Calculated properties

When a (0001) slab of Ti3Mg2N2 in P63/mmc is calculated with DFT-r2SCAN, the adsorption energy of the undissociated H2O molecule with the r²SCAN meta-GGA is -0.37 eV.